Formula & Space group & Theory & Electron mean free path λ at 300 K (r2SCAN, with any SOC correction) [nm] & ρ$_{ph}$(300 K) [μΩ-cm] \\
\hline
Sc$_{4}$GaS$_{3}$ & I4/mmm & phonons alone in r2SCAN, at 300 K & 11.5 & 23.52 \\